DFT results

We ran GGA-PBEsol on TlLaO(CO3) in P-6m2 and found that its conventional cell volume (7 atoms) is 111.0 Å³.
When tetragonal Ni4Sc8CdLi3 in I4/mmm is calculated with GGA-PBEsol, the unit-cell volume (32 atoms) is 581.4 Å³.
We ran r²SCAN+rVV10 on orthorhombic GaNaRb2As2 in Ibam and found that its volume of the unit cell (24 atoms) is 686.6 Å³.
We ran EAM (force field) on tetragonal CuAuPtFe in I-4m2 and found that its unit-cell volume (8 atoms) is 107.4 Å³ and its volume per atom is 13.42 Å³.
We ran MACE-MPA-0+D3(BJ) (machine-learned potential) on zinc-blende GaP in F-43m and found that its unit-cell volume is 161.7 Å³ and its number of formula units Z is 4.
We ran r²SCAN+rVV10 on monoclinic MoSnSe4 in Cm and found that its cell volume (Z = 2) is 280.1 Å³ and its volume per atom is 23.34 Å³.
When Na2BaMgV2O8 in P-3 is calculated with r²SCAN, the volume of the unit cell (14 atoms) is 186.1 Å³.
When ilmenite-type SnCaO3 is calculated with HSE06, the conventional cell volume (hexagonal axes, 30 atoms) is 400.5 Å³ and the volume per atom is 13.35 Å³.